Calculated properties

| Formula | Space group | Method | Width of the hyperbolic frequency range [eV] | Mean interband ε″ (800–2500 nm) |
|---|---|---|---|---|
| BaPdIn2Sn | I4mm | r2SCAN | 0.00 | 19 |
| SrCu3Ga | Imma | r2SCAN | 0.00 | 51 |
| monoclinic Sr4Rh2Zn3 | No. 12 | r2SCAN | 0.00 | 30 |
| rhombohedral La8Sb3Te4S | No. 166 | r2SCAN+rVV10 | 0.00 | 5.8 |
| monoclinic La2Zn3In2 | No. 12 | r2SCAN | 0.00 | 34 |
| Sr2Zn2In | Cmmm | r2SCAN | 0.00 | 34 |
| monoclinic Nb8W2Mo | No. 12 | r2SCAN | 0.00 | 42 |
| monoclinic SrAu4In5 | No. 12 | r2SCAN | 0.00 | 47 |
| orthorhombic NiPd3Sb2 | No. 36 | r2SCAN | 0.00 | 44 |
| tetragonal Y2Cu2B2CN | No. 99 | r2SCAN | 0.00 | 23 |
| tetragonal CaAg6Ge2 | No. 123 | r2SCAN | 0.00 | 31 |
| rhombohedral Sc4HfN4 | No. 166 | r2SCAN | 0.00 | 28 |
| orthorhombic Sr3In8Al3 | No. 71 | r2SCAN | 0.00 | 49 |
| SrYPt4Si4 | P4mm | r2SCAN | 0.00 | 36 |
| orthorhombic CaNi2Zn5 | No. 71 | r2SCAN | 0.00 | 44 |
| Y2AuSn | P21/m | r2SCAN | 0.13 | 18 |
| hexagonal CuAs | No. 194 | r2SCAN | 0.00 | 46 |
| orthorhombic Y2Ir5Zn5 | No. 47 | r2SCAN | 0.00 | 41 |
| monoclinic Mg8Pd2Zn | No. 8 | r2SCAN | 0.00 | 43 |
| Hf3Ni | Cmcm | r2SCAN | 0.00 | 45 |
| monoclinic PdAg2Zn4 | No. 10 | r2SCAN | 0.00 | 44 |
| orthorhombic Mg2CuIn | No. 38 | r2SCAN | 0.00 | 31 |
| hexagonal ScZrCSe | No. 186 | r2SCAN | 0.63 | 2.5 |
| triclinic ordered Ga0.7Al0.3 | No. 2 | r2SCAN | 0.00 | 122 |